First-principles data

We ran r2SCAN on VRh$_{5}$Al$_{4}$ (P4/mmm, tetragonal) and found that its orbital-resolved DOS at E$_{F}$ for V 3d (eV⁻¹ per V atom) is 1.09, its orbital-resolved DOS at E$_{F}$ for Rh 4d (eV⁻¹ per Rh atom) is 0.36 and its orbital-resolved DOS at E$_{F}$ for Al 3p (eV⁻¹ per Al atom) is 0.10.

We ran HSE06 on Hf$_{2}$NiSi$_{2}$ (C2/m, monoclinic) and found that its V/N is 15.5 Å³/atom.

We ran LDA+U on AuIrO$_{2}$ (P6$_{3}$/mmc, hexagonal) and found that its lowest ω$_{opt}$(Γ) (< 0 if imaginary) is 33.61 cm-1.

When Mg$_{8}$Cu$_{2}$Au (C2/m, monoclinic) is calculated with r2SCAN, the 46 component of the elastic stiffness tensor in Voigt notation is 2.0 GPa.

We ran PBEsol on K$_{2}$Ca$_{2}$IBr$_{5}$ (P1, triclinic) (remark: doubtful) and found that its m$_{h}$* (harmonic average over directions) is 4.806 m_e.

When Ga$_{2}$S$_{5}$ (C2/m, monoclinic) is calculated with rVV10, the bulk elastic modulus is 25 GPa.

We ran r²SCAN+rVV10 on ZnGe$_{2}$F$_{6}$ (Pmn2$_{1}$, orthorhombic) and found that its V/N is 14.2 Å³/atom.

We ran r²SCAN+rVV10 on MnInSn$_{2}$Se$_{5}$ (Cmc2$_{1}$, orthorhombic) and found that its bulk elastic modulus is 24 GPa.

We ran r2SCAN on TbRu2Ge2 (I4/mmm) and found that its (ρλ)_max (worst transport axis) is 19.4 ×10⁻¹⁶ Ω m².

When the (20$\bar{1}$) surface of Pd$_{2}$P$_{2}$O$_{7}$ (C2/c, monoclinic) is calculated with r2SCAN, the surface energy γ is 0.82 J/m^2.

We ran r2SCAN on Ca$_{2}$LaZn$_{2}$ (Cmcm, orthorhombic) and found that its real permittivity ε′ at 633 nm is -8.7 and its absorptive part ε$_{2}$ of the complex permittivity for 633 nm light is 13.

When Sr$_{2}$Co(SeO$_{3}$)$_{2}$Cl$_{2}$ (P2$_{1}$/c, monoclinic) is calculated with HSE06, the electronic part of the relative permittivity (ε$_{el}$) is 3.27, the index of refraction (n) is 1.81, the refractive index anisotropy (Δn) is 0.090, the electronic zero-frequency reflectivity R(0) is 0.083 and the electronic polarizability is 21.9 Å³ per formula unit.

When Ag2AuGaF6 (C2/m) is calculated with PBEsol, the Hill shear modulus is 18.91 GPa, the Young's modulus (Voigt–Reuss–Hill average) is 50.96 GPa, the polycrystalline Poisson's ratio ν (Hill average) is 0.348, the isotropic aggregate V$_{P}$ is 3.379 km s⁻¹, the polycrystalline transverse sound velocity is 1.632 km s⁻¹ and the Debye temperature from elastic constants is 226.9 K.

We ran r2SCAN on TaRuRhGe (I-4m2) and found that its D(E$_{F}$) is 0.21 per eV per atom.

When Ni$_{3}$IrTe$_{8}$ (C2/m, monoclinic) is calculated with r²SCAN+rVV10, the 46 component of the elastic stiffness tensor in Voigt notation is 7.4 GPa.

When mobile electrons in Cs$_{2}$P$_{3}$ (Fmmm, orthorhombic) is calculated with HSE06+SOC, the peak thermoelectric power factor per relaxation time at 300 K for a thermopower magnitude of 100 μV/K or more is 8.8 ×10¹⁰ W/(m K² s).

When ScZrZn$_{2}$ (P4/mmm, tetragonal) is calculated with r2SCAN, the logarithmic volume derivative of the magnetic moment is 3.65 and the bulk modulus B is 95.7 GPa.

We ran r2SCAN on HfZr2CN2 (I4/mmm) and found that its unit-cell edge length a is 3.252 Å, its unit-cell edge length c is 13.86 Å, its density ρ is 9.082 g/cc, its mean nearest-neighbor separation is 2.288 Å and its minimum interatomic distance is 2.276 Å.

When BaLaSb (I4/mmm, tetragonal) is calculated with PBEsol (remark: doubtful: it relaxed to a cell whose proportions differ from the given one's by over 8%), the V/N is 36.5 Å³/atom.

We ran r2SCAN on Sc4GaBiO (Cmcm) and found that its Sc 3d orbital occupancy per atom is 1.8, its occupied Sc 3d band centre relative to E$_{F}$ is -2.17 eV, its Ga 4s orbital occupancy per atom is 1.3, its occupied Ga 4s band centre relative to E$_{F}$ is -6.50 eV, its Ga 4p orbital occupancy per atom is 2.9 and its occupied Ga 4p band centre relative to E$_{F}$ is -1.77 eV.

When HgCrNpO$_{6}$ (C2/c, monoclinic) is calculated with r2SCAN, the Cr spin moment magnitude (with SOC) is 1.62 μ_B, the Np spin moment magnitude (with SOC) is 0.95 μ_B and the total spin magnetic moment with spin-orbit coupling is 2.93 μB per formula unit.

We ran r²SCAN+rVV10 on Pt$_{3}$Bi$_{4}$ (C2/m, monoclinic) and found that its G-modulus is 29.4 GPa, its Young's modulus E is 79.4 GPa, its Poisson's ratio σ is 0.35, its density ρ is 13.7 g/cc, its bulk modulus B is 88.6 GPa and its universal anisotropy index (5G_V/G$_{R}$ + K$_{V}$/K$_{R}$ − 6) is 0.53.

When LiNbO3-type ZnGeO$_{3}$ (+1% uniaxial strain along [11-20]) is calculated with r²SCAN+D3(BJ), the orientationally averaged electronic relative permittivity ε$_{r}$,∞ is 4.315 and the direction-averaged n(0) is 2.077.

We ran r2SCAN on LaAsO3 (R3m) and found that its 11 component of the elastic stiffness tensor in Voigt notation is 127 GPa, its 12 component of the elastic stiffness tensor in Voigt notation is 97.1 GPa, its 13 component of the elastic stiffness tensor in Voigt notation is 42.0 GPa, its 33 component of the elastic stiffness tensor in Voigt notation is 29.7 GPa, its 44 component of the elastic stiffness tensor in Voigt notation is 12.8 GPa and its 14 component of the elastic stiffness tensor in Voigt notation is 8.1 GPa.

When NbAg3 (P4/nmm) (-1.5% uniaxial strain along [001]) is calculated with r²SCAN+rVV10, the V/N is 17.2 Å³/atom.

When RuPt$_{4}$NiSi$_{4}$ (Amm2, orthorhombic) is calculated with HSE06, the V/N is 14.1 Å³/atom.

We ran r2SCAN on Ti$_{3}$NiPt$_{2}$GaAl$_{2}$ (Amm2, orthorhombic) and found that its 11 component of the elastic stiffness tensor in Voigt notation is 179 GPa, its 12 component of the elastic stiffness tensor in Voigt notation is 145 GPa, its 13 component of the elastic stiffness tensor in Voigt notation is 143 GPa, its 22 component of the elastic stiffness tensor in Voigt notation is 277 GPa, its 23 component of the elastic stiffness tensor in Voigt notation is 112 GPa and its 33 component of the elastic stiffness tensor in Voigt notation is 278 GPa.

When Fe$_{3}$CoAs$_{8}$ (P2/m, monoclinic) is calculated with r2SCAN, the intraband plasma frequency is 1.97 eV, the RMS Fermi velocity is 4.41 ×10⁵ m/s, the product of electrical resistivity ρ and carrier mean free path λ is 61.7 ×10⁻¹⁶ Ω m², the lowest free-carrier plasma energy is 0.78 eV, the maximum plasma frequency is 2.96 eV and the ρλ product along the best axis is 30.3 ×10⁻¹⁶ Ω m².

We ran r2SCAN on YCu2Al (R-3m) and found that its enthalpy of formation is -0.38 eV atom⁻¹.

We ran r²SCAN+rVV10 on Magnéli phase V$_{5}$O$_{9}$ (P$\bar{1}$, triclinic) and found that its magnetic moment per atom is 0.50 Bohr magnetons per atom.

When NaTlRuF$_{6}$ (P312, trigonal) is calculated with r2SCAN, the Tl 6s orbital occupancy per atom is 1.9, the occupied Tl 6s band centre relative to the VBM is -3.19 eV, the Tl 6p orbital occupancy per atom is 0.3, the occupied Tl 6p band centre relative to the VBM is -5.06 eV, the Ru 4d orbital occupancy per atom is 5.6 and the occupied Ru 4d band centre relative to the VBM is -4.13 eV.

When CrSnVO$_{6}$ (P4$_{2}$nm, tetragonal) (at 300 K) is calculated with r²SCAN+U, the cubic-to-harmonic force ratio in percent at classical thermal displacements is 14, the percentage share of four-phonon interactions in the scattering of heat-conducting phonons is 5 and the coherences' conductivity κ$_{C}$ as a percentage of total lattice thermal conductivity is 8.